Calculated properties

Cd2SnGeO6 (R3) by PBE -> cell volume V (hexagonal axes) 381.9 Å³, number of atoms in the cell 30